Simulation summary

Calculations on a sheet of In2Si2TeS5 with r²SCAN (remark: doubtful: the cell and its end members may not have kept one structure) yield a mixing energy relative to isostructural InSiTe3 and InSiS3 sheets of 14.55 meV/atom.